DFT results

When La3Ni6Ga2 (Im-3m) is calculated with r²SCAN, the field gradient Vzz (La) is 18.6 ×10²¹ V/m², the field gradient's asymmetry (La) is 0.00, the quadrupole coupling size (La) is 92.5 MHz, the highest NQR line (La) is 19.8 MHz, the field gradient Vzz (Ni) is -2.57 ×10²¹ V/m² and the field gradient's asymmetry (Ni) is 0.27. When Sr4P2Se (Fd-3m) is calculated with r²SCAN+rVV10, the field gradient Vzz (Sr) is -3.14 ×10²¹ V/m², the field gradient's asymmetry (Sr) is 0.00, the quadrupole coupling size (Sr) is 23.2 MHz, the highest NQR line (Sr) is 3.86 MHz, the field gradient Vzz (P) is -2.47 ×10²¹ V/m² and the field gradient's asymmetry (P) is 0.00. We ran r²SCAN on CeRu2Si2 (I4/mmm) and found that its field gradient Vzz (Ru) is 4.71 ×10²¹ V/m², its field gradient's asymmetry (Ru) is 0.00, its quadrupole coupling size (Ru) is 52.3 MHz, its highest NQR line (Ru) is 15.7 MHz, its field gradient Vzz (Si) is 2.56 ×10²¹ V/m² and its field gradient's asymmetry (Si) is 0.00. When Na3Pb2NpSe6 (C2/m) is calculated with r²SCAN+rVV10, the field gradient Vzz (Pb) is 0.96 ×10²¹ V/m² and the field gradient's asymmetry (Pb) is 0.25. When Sr6Mn3FeO14 (Amm2) is calculated with r²SCAN+U, the field gradient Vzz (Fe) is 0.46 ×10²¹ V/m² and the field gradient's asymmetry (Fe) is 0.02. We ran r²SCAN on VFeP (Pnma) and found that its field gradient Vzz (P) is 1.18 ×10²¹ V/m² and its field gradient's asymmetry (P) is 0.13. When Au7GaGe2 (Cmmm) is calculated with r²SCAN, the field gradient Vzz (Ga) is 5.65 ×10²¹ V/m², the field gradient's asymmetry (Ga) is 0.17, the quadrupole coupling size (Ga) is 23.4 MHz, the highest NQR line (Ga) is 11.7 MHz and the field gradient Vzz (Ge) is 8.80 ×10²¹ V/m². When CuCoCr4S8 (F-43m) is calculated with r²SCAN, the field gradient Vzz (Cu) is 0.00 ×10²¹ V/m², the field gradient Vzz (Co) is 0.00 ×10²¹ V/m², the field gradient Vzz (Cr) is -0.43 ×10²¹ V/m², the field gradient's asymmetry (Cr) is 0.00, the quadrupole coupling size (Cr) is 1.55 MHz and the highest NQR line (Cr) is 0.776 MHz. When Cs3Tl2Te4 (C2/c) is calculated with r²SCAN+rVV10, the field gradient Vzz (Tl) is -7.95 ×10²¹ V/m² and the field gradient's asymmetry (Tl) is 0.81. We ran r²SCAN on YCu4In8 (I4/mmm) and found that its field gradient Vzz (Y) is 1.02 ×10²¹ V/m², its field gradient's asymmetry (Y) is 0.00, its field gradient Vzz (Cu) is -1.36 ×10²¹ V/m², its field gradient's asymmetry (Cu) is 0.45, its quadrupole coupling size (Cu) is 7.24 MHz and its highest NQR line (Cu) is 3.74 MHz. When Pd4Ag2Au5 (P-1) is calculated with r²SCAN, the field gradient Vzz (Ag) is 1.17 ×10²¹ V/m² and the field gradient's asymmetry (Ag) is 0.67. We ran r²SCAN+U on Ba3CrO5 (I4/mcm) and found that its field gradient Vzz (Cr) is -2.80 ×10²¹ V/m², its field gradient's asymmetry (Cr) is 0.00, its quadrupole coupling size (Cr) is 10.1 MHz and its highest NQR line (Cr) is 5.07 MHz.